Computed values

Rh₂SnSb (Pmc2₁, no. 26)
functional: r²SCAN
energy above hull: 0.0 meV/atom
cohesive energy: 4.73 eV/atom
states at Fermi level: 0.17 per eV per atom
unenhanced Sommerfeld coefficient: 1.64 mJ/(mol K²)
density: 9.99 g/cm³
formation energy with spin-orbit coupling: -0.550 eV/atom

Li₂Ba₃UO₆ (C2/m, no. 12)
functional: r2SCAN+U
energy above hull: 56 meV/atom
states at Fermi level: 0.07 per eV per atom
unenhanced Sommerfeld coefficient: 1.9 mJ/(mol K²)
density: 5.64 g/cm³
states at Fermi level with spin-orbit coupling: 0.07 per eV per atom

La2Pt3AuGa4 (P-4m2)
functional: r²SCAN
energy above hull: 9 meV/atom
cohesive energy: 4.96 eV/atom
states at Fermi level: 0.60 per eV per atom
unenhanced Sommerfeld coefficient: 14.0 mJ/(mol K²)
density: 11.18 g/cm³
formation energy with spin-orbit coupling: -0.989 eV/atom

La₂CuGe₃ (Pmm2, no. 25)
functional: r²SCAN
energy above hull: 35 meV/atom
cohesive energy: 4.69 eV/atom
states at Fermi level: 0.46 per eV per atom
unenhanced Sommerfeld coefficient: 6.42 mJ/(mol K²)
density: 6.82 g/cm³

PdGa (P213)
functional: r²SCAN
vibrational entropy (50 K): 7.4 J/(mol K)
vibrational entropy (100 K): 25.8 J/(mol K)
vibrational entropy (200 K): 54.4 J/(mol K)
vibrational entropy (298 K): 73.0 J/(mol K)
vibrational entropy (600 K): 107.0 J/(mol K)
vibrational entropy (1000 K): 132.4 J/(mol K)

La4ZrSn3 (I4/mcm)
functional: r²SCAN
energy above hull: 4 meV/atom
cohesive energy: 4.71 eV/atom
states at Fermi level: 0.65 per eV per atom
unenhanced Sommerfeld coefficient: 12.32 mJ/(mol K²)
density: 6.88 g/cm³
formation energy with spin-orbit coupling: -0.812 eV/atom

Y2CoIrAl (Imm2)
functional: r²SCAN
energy above hull: 52 meV/atom
cohesive energy: 5.37 eV/atom
states at Fermi level: 0.58 per eV per atom
unenhanced Sommerfeld coefficient: 6.85 mJ/(mol K²)
density: 7.74 g/cm³
formation energy with spin-orbit coupling: -0.628 eV/atom

PdCuTe₄ (P2/m, no. 10)
functional: PBEsol+DMFT
electronic heat capacity coefficient γ: 7.656 mJ/(mol K²)

CaLa₆Mg₅ (Cmmm, no. 65)
functional: r²SCAN
energy above hull: 26 meV/atom
cohesive energy: 2.93 eV/atom
states at Fermi level: 1.02 per eV per atom
unenhanced Sommerfeld coefficient: 28.8 mJ/(mol K²)
density: 4.21 g/cm³

K₃Pu₃SnSe₈ (R3̄m, no. 166)
functional: r2SCAN+rVV10
energy above hull: 31 meV/atom
cohesive energy: 4.13 eV/atom
states at Fermi level: 0.52 per eV per atom
unenhanced Sommerfeld coefficient: 18.4 mJ/(mol K²)
density: 5.69 g/cm³
formation energy with spin-orbit coupling: -1.520 eV/atom

Ti₄CN₃ (P2/m, no. 10)
functional: PBEsol+DMFT
electronic heat capacity coefficient γ: 7.440 mJ/(mol K²)

AuCd-type MoIr
functional: PBEsol+DMFT
electronic heat capacity coefficient γ: 3.442 mJ/(mol K²)

Nd₁₁Ni₄In₉ (Cmmm, no. 65)
functional: r²SCAN
energy above hull: 0.0 meV/atom
states at Fermi level: 0.57 per eV per atom
unenhanced Sommerfeld coefficient: 32.2 mJ/(mol K²)
density: 7.68 g/cm³

TaV₂Ge₂ (P4/mbm, no. 127)
functional: PBEsol+DMFT
electronic heat capacity coefficient γ: 14.595 mJ/(mol K²)

WRu₂Zn (Fm3̄m, no. 225)
functional: PBEsol+DMFT
electronic heat capacity coefficient γ: 1.396 mJ/(mol K²)

Na5HgS3 (C2/c)
functional: r²SCAN
energy above hull: 70 meV/atom
cohesive energy: 2.67 eV/atom
states at Fermi level: 0.05 per eV per atom
unenhanced Sommerfeld coefficient: 1.08 mJ/(mol K²)
density: 3.22 g/cm³
formation energy with spin-orbit coupling: -1.036 eV/atom

Ag₅Cr₂Cl₁₂ (C2/m, no. 12)
functional: r2SCAN+U
energy above hull: 35 meV/atom
states at Fermi level: 0.08 per eV per atom
unenhanced Sommerfeld coefficient: 3.8 mJ/(mol K²)
density: 4.02 g/cm³

CaSnSe₂ (R3̄m, no. 166)
functional: PET-OMAD-S (machine-learned potential)
entropy at 298.15 K: 168.12 J/(mol K)

Ti2V3Mo2 (C2/m)
functional: PBEsol+DMFT
electronic heat capacity coefficient γ: 31.304 mJ/(mol K²)

Sr₂Ir₂Sn (C2/c, no. 15)
functional: r²SCAN
energy above hull: 0.0 meV/atom
cohesive energy: 4.77 eV/atom
states at Fermi level: 0.19 per eV per atom
unenhanced Sommerfeld coefficient: 2.25 mJ/(mol K²)
density: 9.09 g/cm³
formation energy with spin-orbit coupling: -0.537 eV/atom

Ru2VGe (P4/mmm)
functional: r²SCAN
energy above hull: 77 meV/atom
cohesive energy: 5.63 eV/atom
states at Fermi level: 0.36 per eV per atom
unenhanced Sommerfeld coefficient: 3.36 mJ/(mol K²)
density: 10.07 g/cm³

Mg2RhAg (Fm-3m)
functional: r²SCAN
energy above hull: 22 meV/atom
cohesive energy: 3.29 eV/atom
states at Fermi level: 0.37 per eV per atom
unenhanced Sommerfeld coefficient: 3.48 mJ/(mol K²)
density: 6.70 g/cm³

Ba₃Ni₂O₆ (I4/mmm, no. 139), -2.4% biaxial strain in the (100) plane, other dimensions held
functional: PBEsol+DMFT
electronic heat capacity coefficient γ: 58.84 mJ/(mol K²)

ordered TiGa₀.₅Al₀.₅ (P4/mmm, no. 123)
functional: r²SCAN
energy above hull: 8 meV/atom
cohesive energy: 4.44 eV/atom
states at Fermi level: 0.69 per eV per atom
unenhanced Sommerfeld coefficient: 3.26 mJ/(mol K²)
density: 5.09 g/cm³